Calculations on Au1 Ba2 In3 Pt4 (No. 115) with DFT-r2SCAN yield a volume of the conventional unit cell (10 atoms) of 240.8 Å³.